{"formula": "triclinic RhCrLi4O6", "sg": "P1", "xc": "r2SCAN+U", "Cr–O nearest-neighbor distance [Å]": 1.86, "Rh–O nearest-neighbor distance [Å]": 1.95, "Li–O nearest-neighbor distance [Å]": 2.02}
{"formula": "orthorhombic Mg2CaSe3", "sg": "Immm", "xc": "r2SCAN shifted to the HSE06 gap", "lowest photon energy with direct absorption coefficient α_dir ≥ 1 μm⁻¹ [eV]": 3.23, "theoretical blueshift of the absorption onset from the bandgap [eV]": 0.12, "lowest photon energy with direct absorption coefficient α_dir ≥ 10 μm⁻¹ [eV]": 4.35, "α at 589 nm (direct transitions only) [per μm]": 0.00, "limiting efficiency of a 0.5-micrometre-thick solar cell based on the direct absorption spectrum [%]": 2.6}
{"formula": "triclinic C30H18N10PtS6", "sg": "P-1", "xc": "r2SCAN+rVV10", "atomic volume [Å^3/atom]": 12}
{"formula": "orthorhombic AlAu8Sc2", "sg": "Immm", "xc": "r2SCAN", "Al NQCC (absolute value) [MHz]": 13.3, "highest-frequency Al NQR line [MHz]": 3.92}
{"formula": "tetragonal ZnPt3Ta2", "sg": "P4/mmm", "xc": "r2SCAN", "ħω_p (intraband, unscreened) [eV]": 5.66, "minimum unscreened ħω_p over polarizations [eV]": 5.47, "lowest plasmon excitation energy [eV]": 13.79, "plasmonic quality factor −ε_1/ε_2 at 633 nm": 0.10, "solar absorptivity of the opaque material [%]": 37, "visible light transmittance of a 10 nm film [%]": 18}
{"formula": "InGaWO6", "sg": "P-31c", "case": "at 600 K", "xc": "r2SCAN", "cubic anharmonic force as a percentage of the harmonic force at classical thermal displacements": 21, "percentage of the inverse lifetime of heat-carrying phonons due to four-phonon collisions": 8, "wave-like tunneling share of κ_L in percent": 21}
{"formula": "La2TeSeH2", "sg": "P-6m2", "xc": "PBEsol", "remark": "without LO-TO splitting", "highest optical phonon frequency at Γ [1/cm]": 983}
{"formula": "tetragonal CuTlSe", "sg": "P4/nmm", "xc": "rVV10", "remark": "without LO-TO splitting", "highest optical phonon frequency at Γ [1/cm]": 150}
{"formula": "tetragonal WMnCu6Se8", "sg": "P-4m2", "xc": "r2SCAN", "d ln M/d ln V": -0.15, "bulk modulus B [GPa]": 37.0}
{"formula": "tetragonal Ir2USi2", "sg": "P4/nmm", "case": "(100) face, 6.1 Å film", "xc": "HSE06", "remark": "not the ground state", "electronic density of states near the Fermi level (within about 0.2 eV) [states/eV per atom]": 0.440, "spin polarisation in the vicinity of the Fermi level [%]": 4.06, "highest spin moment of any atom [μ_B]": 2.462}
{"formula": "tetragonal Pt9RhSc2", "sg": "P4/mmm", "xc": "r2SCAN", "density of states at the Fermi energy including spin-orbit interaction [per eV per atom]": 0.95, "SOC-corrected cohesive energy [eV/atom]": 5.67}
{"formula": "AsPO4", "sg": "P21/m", "xc": "r2SCAN and r2SCAN+rVV10", "remark": "has imaginary modes", "ε_∞": 3.35, "refractive index n": 1.83, "Δn": 0.265, "R (below E_g)": 0.086, "electronic contribution to the polarizability [Å³ per formula unit]": 7.91, "highest polar longitudinal optical phonon frequency [1/cm]": 1230}